{"formula": "Li2HfZrIr2Ge2", "sg": "P-4m2", "xc": "DFT (r2SCAN)", "field gradient's asymmetry (Zr)": 0.00, "quadrupole coupling size (Zr) [MHz]": 1.46, "highest NQR line (Zr) [MHz]": 0.439}
{"formula": "BaCa2MgNi", "sg": "No. 123", "xc": "DFT (r2SCAN)", "field gradient's asymmetry (Ba)": 0.00, "field gradient Vzz (Mg) [×10²¹ V/m²]": -2.68, "field gradient's asymmetry (Mg)": 0.00}
{"formula": "NpRhIr2B2", "sg": "No. 65", "xc": "DFT (r2SCAN)", "field gradient's asymmetry (B)": 0.59}
{"formula": "Ac2IrBr", "sg": "No. 166", "xc": "r2SCAN+rVV10", "field gradient's asymmetry (Ac)": 0.00, "field gradient Vzz (Br) [×10²¹ V/m²]": 1.95, "field gradient's asymmetry (Br)": 0.00, "quadrupole coupling size (Br) [MHz]": 14.5, "highest NQR line (Br) [MHz]": 7.27}